{"compound": "Fe3Al2Ge", "space_group": "P-3m1, no. 164", "method": "r2SCAN meta-GGA", "magnetization μ_0M (r2SCAN) [T]": 0.00}